Computed values

1. barium orthotellurate (Ba3TeO6) (#225): r2SCAN meta-GGA (remark: elastically unstable) calculated density 6.12 g/cm^3
2. BaSr5SO3Te2 (#8): HSE06 hybrid DFT calculated density 4.806 g/cm^3, average nearest-neighbor distance ⟨dNN⟩ 2.701 Å, lattice parameter a 19.08 Å, length of lattice vector b 3.985 Å, unit cell dimension c 8.279 Å, conventional unit-cell parameter β 90.94 degrees
3. Na2AgSb (#63): r2SCAN meta-GGA calculated density 4.36 g/cm^3, E_compound − E_competing phases -35 meV/atom, atomization energy per atom 2.34 eV atom⁻¹
4. amorphous Sb0.16Te0.34Se0.5: r²SCAN+rVV10 (remark: a learned potential made the glass) mass density (ρ) 5.25 g/cm^3
5. LiNb4O5 (#59), spin polarisation off: r2SCAN meta-GGA calculated density 6.92 g/cm^3, atomization energy per atom 6.33 eV atom⁻¹, D(EF) 0.226 per eV per atom
6. amorphous Si0.56Mg0.44O1.56: r²SCAN+rVV10 (remark: a learned potential made the glass) mass density (ρ) 2.72 g/cm^3
7. AuGe2Te4 (P-42m): r²SCAN+rVV10 calculated density 6.51 g/cm^3
8. RbEuAsSe3 (#14): r²SCAN+rVV10 calculated density 5.20 g/cm^3, E_compound − E_competing phases 24 meV/atom, atomization energy per atom 3.66 eV atom⁻¹
9. Cu5Co13O24 (#5): r²SCAN+U calculated density 6.26 g/cm^3, E_compound − E_competing phases 4 meV/atom
10. amorphous Sn0.55Zn0.45O1.55: r²SCAN+rVV10 (remark: a learned potential made the glass) mass density (ρ) 6.34 g/cm^3
11. amorphous As0.23Te0.16Se0.61: r²SCAN+rVV10 (remark: a learned potential made the glass) mass density (ρ) 4.641 g/cm^3, tensile modulus 15.022 GPa, average CN 2.260, mean nearest-neighbour bond distance 2.469 Å, formation energy per atom (E_form) 0.022 eV atom⁻¹
12. HgAl2Te4 (I-4): r²SCAN+rVV10 calculated density 5.65 g/cm^3, E_compound − E_competing phases -29 meV/atom, atomization energy per atom 3.06 eV atom⁻¹; vs experiment: density 5.7 g/cm³
13. KSrRh3PtBi4 (P4/nmm): r²SCAN+rVV10 calculated density 9.77 g/cm^3, E_compound − E_competing phases 63 meV/atom, atomization energy per atom 4.04 eV atom⁻¹, D(EF) 0.58 per eV per atom
14. Bi2VO4 (#14): r²SCAN+U+rVV10 calculated density 8.03 g/cm^3, E_compound − E_competing phases 238 meV/atom, D(EF) 0.36 per eV per atom
15. BiAuTe3 (#160): r²SCAN+D4 calculated density 9.06 g/cm^3, E_compound − E_competing phases 106 meV/atom, D(EF) 0.65 per eV per atom
16. ZrNiSi4 (#166): r2SCAN meta-GGA calculated density 4.651 g/cm^3, average nearest-neighbor distance ⟨dNN⟩ 2.377 Å, lattice parameter a 3.692 Å, unit cell dimension c 23.80 Å, average distance from the Zr site to its 8 nearest neighbors 2.777 Å
17. RhSbTeO6 (#4): r²SCAN+rVV10 calculated density 6.89 g/cm^3, E_compound − E_competing phases 32 meV/atom, atomization energy per atom 4.39 eV atom⁻¹
18. GaTaNb4O12 (Cmmm): r2SCAN meta-GGA calculated density 6.52 g/cm^3, atomization energy per atom 6.64 eV atom⁻¹, D(EF) 0.199 per eV per atom
19. RbCuScF6 (#149): r2SCAN meta-GGA calculated density 3.321 g/cm^3, average nearest-neighbor distance ⟨dNN⟩ 2.117 Å, lattice parameter a 5.435 Å, unit cell dimension c 6.020 Å, average distance from the Sc site to its 6 nearest neighbors 2.031 Å
20. Co2IrSn (#156): r2SCAN meta-GGA calculated density 11.72 g/cm^3, E_compound − E_competing phases 23 meV/atom, atomization energy per atom 5.06 eV atom⁻¹, D(EF) 0.66 per eV per atom
21. amorphous B0.52P0.22Al0.18Li0.08O1.64: r²SCAN+rVV10 (remark: a learned potential made the glass) mass density (ρ) 2.207 g/cm^3, tensile modulus 42.522 GPa, average cation coordination number 3.561, mean nearest-neighbour bond distance 1.557 Å, formation energy per atom (E_form) -2.604 eV atom⁻¹
22. Sr4Bi3Mn7AlO24 (R3): HSE06 hybrid DFT calculated density 6.82 g/cm^3, E_compound − E_competing phases 115 meV/atom
23. Mn2Ga3 (#83): r2SCAN meta-GGA calculated density 7.33 g/cm^3, E_compound − E_competing phases 29 meV/atom, atomization energy per atom 3.17 eV atom⁻¹, D(EF) 0.30 per eV per atom
24. amorphous Ge0.48Te0.52: r²SCAN+rVV10 (remark: a learned potential made the glass) mass density (ρ) 5.56 g/cm^3